Computed values

We ran DFT-r2SCAN on Zr4AgN2 (No. 63) and found that its zirconium 4d occupation number per atom is 2.8, its occupied Zr 4d band centre relative to EF is -2.30 eV, its silver 4d occupation number per atom is 9.6, its occupied Ag 4d band centre relative to EF is -5.62 eV, its nitrogen 2p occupation number per atom is 4.1 and its occupied N 2p band centre relative to EF is -4.67 eV.
When Rb3MnO3 (No. 14) is calculated with r2SCAN+U, the rubidium 4p occupation number per atom is 5.9, the DOS-weighted average of E − E_VBM over occupied Rb 4p states is -11.12 eV, the manganese 3d occupation number per atom is 5.0, the DOS-weighted average of E − E_VBM over occupied Mn 3d states is -3.07 eV, the oxygen 2p occupation number per atom is 5.2 and the DOS-weighted average of E − E_VBM over occupied O 2p states is -2.15 eV.